Calculated properties

Task: estimate the r²SCAN result for tetragonal InVO4 (space group I4_1/amd).
Answer: volume of the unit cell (24 atoms) 293.3 Å³

Q: What does GGA-PBEsol give for In3BP4 (space group R3m)?
A: The volume of the unit cell (hexagonal axes, Z = 3) is 525.5 Å³.

Task: estimate the GGA-PBEsol result for Sr3CaRuN4 (space group P1).
Answer: volume of the unit cell (18 atoms) 310.9 Å³

Q: What does PET-OMat-S (machine-learned potential) give for Ni4Al2BiSb (space group Pm)?
A: The volume of the unit cell (8 atoms) is 122.5 Å³ and the volume per atom is 15.32 Å³.

Q: What does r²SCAN give for tetragonal InBSb2 (space group P-4m2)?
A: The volume of the unit cell (Z = 1) is 103.6 Å³ and the volume per atom is 25.91 Å³.

Task: estimate the r²SCAN result for CsNi2P2 (space group I4/mmm).
Answer: volume of the unit cell 209.6 Å³ and number of atoms in the cell 10

Q: What does HSE give for Sc4Sb2AsP (space group P-3m1)?
A: The volume of the unit cell is 179.0 Å³, the number of formula units Z is 1 and the volume per atom is 22.37 Å³.

Task: estimate the r²SCAN result for tetragonal Cs3Ag2Cl2Br3 (space group I4/mmm).
Answer: volume of the unit cell (Z = 2) 748.5 Å³

Task: estimate the r2SCAN+rVV10 result for orthorhombic CoPt2 (space group Immm).
Answer: volume of the unit cell 83.54 Å³ and number of atoms in the cell 6

Task: estimate the HSE result for triclinic MgNiP2O7 (space group P1).
Answer: volume of the unit cell (Z = 3) 353.1 Å³

Q: What does r²SCAN give for trigonal In2S (space group P31m)?
A: The volume of the unit cell (9 atoms) is 230.7 Å³ and the volume per atom is 25.63 Å³.

Q: What does SCAN+rVV10 give for AgAuS (space group Ima2) (remark: doubtful: the cell isn't fully relaxed)?
A: The volume of the unit cell (Z = 8) is 535.9 Å³.